DFT results

At the LDA level, NbRuP (space group #216) shows a lowest q = 0 optical phonon frequency ν_opt (minus sign if imaginary) of 249.8 cm⁻¹.
According to PBEsol, Ba2Pb2As2O (space group I4/mmm) has a lowest q = 0 optical phonon frequency ν_opt (minus sign if imaginary) of -42.83 cm⁻¹.
According to HSE06, MgZrAuAg (space group #216) has a lowest q = 0 optical phonon frequency ν_opt (minus sign if imaginary) of 81.88 cm⁻¹.
According to HSE06, ZrNbGe₂Sb₂ (space group #99) has a lowest q = 0 optical phonon frequency ν_opt (minus sign if imaginary) of 102.9 cm⁻¹.
At the PBEsol level, InGa3AsSb3 (space group Cm) (at 6 GPa) shows a lowest q = 0 optical phonon frequency ν_opt (minus sign if imaginary) of 42.03 cm⁻¹.
At the PBEsol level, V₄WRu (space group #65) (-1% (001) biaxial strain) shows a lowest q = 0 optical phonon frequency ν_opt (minus sign if imaginary) of 184.5 cm⁻¹.
At the PET-OMat-S (machine-learned potential) level, WTi₅ (space group #12) shows a lowest q = 0 optical phonon frequency ν_opt (minus sign if imaginary) of 51.76 cm⁻¹.
At the r²SCAN level, LaScTa₂O₈ (space group #5) (ε_biax = -3% in the (100) plane, all other strains zero) shows a lowest q = 0 optical phonon frequency ν_opt (minus sign if imaginary) of 98.94 cm⁻¹, a ⟨ε_∞⟩ of 4.734 and a direction-averaged n(0) of 2.176.
According to r²SCAN+D3(BJ), antimony monohydride (SbH) (space group #40) has a lowest q = 0 optical phonon frequency ν_opt (minus sign if imaginary) of 35.32 cm⁻¹.
According to PET-OMAD-S (machine-learned potential), Pd₂CuSn₄ (space group #166) (P = 2 GPa) has a lowest q = 0 optical phonon frequency ν_opt (minus sign if imaginary) of 60.93 cm⁻¹.
At the r²SCAN level, TiMo₅ (space group #65) shows a lowest q = 0 optical phonon frequency ν_opt (minus sign if imaginary) of 190.7 cm⁻¹.
At the PBEsol level, Ti₂CuAl (space group #38) shows a lowest q = 0 optical phonon frequency ν_opt (minus sign if imaginary) of 117.5 cm⁻¹.